formula  symmetry  method  result
Ag1 Mg1 O8 S2  C2/m, No. 12  r2SCAN meta-GGA  average on-site plus induced spin moment μ<sub>s</sub> per Ag 1 μB
Ag5 Cl8 Cu1  I-4, No. 82  r2SCAN meta-GGA  average on-site plus induced spin moment μ<sub>s</sub> per Cu 1.47 μB
Cl1 Mn1 O4 S1  C2/c, No. 15  r²SCAN+U  average on-site plus induced spin moment μ<sub>s</sub> per Mn 4 μB
C<sub>10</sub>H<sub>12</sub>MnN<sub>2</sub>O<sub>6</sub>  C2/c, No. 15  r²SCAN+rVV10  average on-site plus induced spin moment μ<sub>s</sub> per Mn 5 μB
Eu1 Pd1 Zn1  Pnma, No. 62  r²SCAN+U  average on-site plus induced spin moment μ<sub>s</sub> per Eu 7.16 μB
LiLa4NiO8  Cmmm  r²SCAN+U  average on-site plus induced spin moment μ<sub>s</sub> per Ni 1 μB
Co2 Fe1 S4  Fd-3m, No. 227  r2SCAN meta-GGA  average on-site plus induced spin moment μ<sub>s</sub> per Fe 3.67 μB
Ni2Ir  Cmcm  r2SCAN meta-GGA  average on-site plus induced spin moment μ<sub>s</sub> per Ir 0.41 μB
AlCrMoO6  P42nm  r²SCAN+U  average on-site plus induced spin moment μ<sub>s</sub> per Cr 3 μB
Br4 Ca1 Mn1  C2/m, No. 12  r²SCAN+U+rVV10  average on-site plus induced spin moment μ<sub>s</sub> per Mn 5 μB
Ce1 Cr1 O6 Pb2  P2<sub>1</sub>/c, No. 14  r²SCAN+U  average on-site plus induced spin moment μ<sub>s</sub> per Cr 2 μB
Sr2Cu(OH)6  P21/c  r²SCAN+U  average on-site plus induced spin moment μ<sub>s</sub> per Cu 1 μB
K2NbI4Br2  C2/m  r²SCAN+rVV10  average on-site plus induced spin moment μ<sub>s</sub> per Nb 1 μB
La2 Ni1 O6 Pd1  C2/m, No. 12  r2SCAN meta-GGA  average on-site plus induced spin moment μ<sub>s</sub> per Ni 1.91 μB
K<sub>2</sub>MnF<sub>6</sub> (potassium hexafluoromanganate(IV))  Fm-3m, No. 225  r²SCAN+U  average on-site plus induced spin moment μ<sub>s</sub> per Mn 3 μB
La4SiSb2  I-42d  r2SCAN meta-GGA  average on-site plus induced spin moment μ<sub>s</sub> per La 0.28 μB
B2 F8 In1 Mn1  P-3m1, No. 164  r²SCAN+U  average on-site plus induced spin moment μ<sub>s</sub> per Mn 4 μB
Ca2 Cr1 F6  P2<sub>1</sub>/c, No. 14  r²SCAN+U  average on-site plus induced spin moment μ<sub>s</sub> per Cr 4 μB
Au1 Br6 Ce1  C2/m, No. 12  r²SCAN+rVV10  average on-site plus induced spin moment μ<sub>s</sub> per Au 1 μB
O6 Ru1 Sc1 Ti1  P-31c, No. 163  r2SCAN meta-GGA  average on-site plus induced spin moment μ<sub>s</sub> per Ru 2.92 μB
Fe1 Mg14 Mn1 O16  Pmmm, No. 47  r2SCAN meta-GGA  average on-site plus induced spin moment μ<sub>s</sub> per Mn 4.91 μB; average on-site plus induced spin moment μ<sub>s</sub> per Fe 3.91 μB
F6 Ni3 O6 Sb4  I-43m, No. 217  r2SCAN meta-GGA  average on-site plus induced spin moment μ<sub>s</sub> per Ni 1.93 μB
Ca1 Fe1 In1 O4  Cmcm, No. 63  r²SCAN+U  average on-site plus induced spin moment μ<sub>s</sub> per Fe 5 μB